compound; symmetry; theory; C_P (r²SCAN, T = 300 K) [J/(mol K)]
Pd5Al6; Immm; r2SCAN, quasi-harmonic to first order, at constant pressure, with the electrons' part, if any; 261